Simulation summary

1. Pd₃Cu₃Sn₂ intermetallic [P6̄m2]: PBE density of states N(E) averaged over approximately E_F ± 0.2 eV 0.435 states/eV per atom
2. ZrTiN₂Cl₂ [P2/m], nanosheet, 2 ML: PET-OMAD-S+D3(BJ) (machine-learned potential) cleavage energy 0.46 J m-2
3. Ru₂GeTa [P4/mmm]: MACE-MPA-0 (machine-learned potential) formation energy from the elements -0.34 eV/atom
4. Au₂AgSn intermetallic [P6̄m2]: PET-OMat-S (machine-learned potential) lowest zone-center optical phonon frequency (negative if imaginary) 69.37 cm⁻¹
5. Hf₂MoIn intermetallic [Fm3̄m]: r2SCAN crystallographic density D_x 11.97 g/cm3, atomization energy per atom 5.34 eV/atom, density of states at the Fermi level 0.52 per eV per atom
6. gallium indium phosphide GaInP₂ [P3m1]: PBEsol atomic volume 22.7 Å^3/atom
7. TlOBr [R3̄m]: r²SCAN+rVV10 crystallographic density D_x 8.14 g/cm3, atomization energy per atom 2.93 eV/atom
8. indium aluminum nitride In₂AlN₃ [P3̄m1], -2.4% [0001] uniaxial strain: GLLB-SC m_h* (harmonic average over directions) 0.795 m₀